First-principles data

Calculations on Mg4Zn3In (P4/mmm) with r2SCAN meta-GGA yield an average net Bader charge per Mg atom of 1.53 e, an average net Bader charge per Zn atom of -1.48 e and an average net Bader charge per In atom of -1.67 e.
Calculations on TiNb2Te4Se2 (R3m) with r2SCAN+rVV10 yield a partial DOS of Ti 3d states at EF per eV and Ti atom of 1.81, a partial DOS of Nb 4d states at EF per eV and Nb atom of 0.55, a partial DOS of Te 5s states at EF per eV and Te atom of 0.006, a partial DOS of Te 5p states at EF per eV and Te atom of 0.14 and a partial DOS of Se 4p states at EF per eV and Se atom of 0.15.
With G0W0 from r2SCAN, we obtain for (NH4)3NaLiAl7SnF30 (P1) (start: r²SCAN) a minimum direct band gap Eg (G0W0 on r2SCAN) of 10.45 eV and a r2SCAN-based G0W0 direct–fundamental gap difference of 0.00 eV.
Calculations on Ga2AlSb2P (Imm2) with r2SCAN meta-GGA yield an electron effective mass of 0.26 m_e.
With r2SCAN meta-GGA, we obtain for barium iodate (Ba(IO3)2) (C2/c) a computed bandgap of 4.1 eV.
With HSE06 hybrid DFT, we obtain for an interstitial Cu atom in yttrium carbodiimide (Y2(CN2)3) (R-3c) a (+1/+2) thermodynamic transition level above the valence band edge of 0.18 eV, a (+1/+2) thermodynamic transition level below the conduction band edge of 5.05 eV, a (-1/+1) thermodynamic transition level above the valence band edge of 3.83 eV and a (-1/+1) thermodynamic transition level below the conduction band edge of 1.39 eV.
Calculations on Al5N3PAs (Imm2) (biaxial ε∥ = -1%, (010) plane) with HSE06 hybrid DFT yield a computed bandgap of 0.5 eV.
With r2SCAN+rVV10, we obtain for PtTiF6 (C2/m) a Pt 5d orbital occupancy per atom of 8.2, a centre of gravity of the occupied Pt 5d states with respect to the top of the valence band of -1.10 eV, a Ti 3d orbital occupancy per atom of 1.8, a centre of gravity of the occupied Ti 3d states with respect to the top of the valence band of -5.41 eV, a F 2p orbital occupancy per atom of 5.5 and a centre of gravity of the occupied F 2p states with respect to the top of the valence band of -4.83 eV.
With r2SCAN meta-GGA, we obtain for a substitutionally disordered alloy of Hf0.5Ag0.5 (P6_3/mmc) an alloy formation energy relative to the end members of 120.3 meV/atom, a symmetric Margules parameter W of 0.481 eV per shared site, a crystallographic density Dx of 12.19 g/cm³ and a departure of the cell volume from Vegard's law (positive if larger) of -1.1 %.
With N12, we obtain for the (11-20) face of MnFe (P-6m2) (7.3 Å thick) (remark: doubtful) a work function Φ of 3.7 eV.
With r2SCAN meta-GGA, we obtain for Tl2HfW3O12 (R-3m) a computed bandgap of 3.1 eV.
With HSE06 hybrid DFT, we obtain for a neutral Ti vacancy in ZrTi2TaGe2 (P4mm) (relative to the pure elements, supercell of 24 atoms) (remark: doubtful: it includes the strain energy of another functional's geometry) a formation energy E_f of 1.8 eV.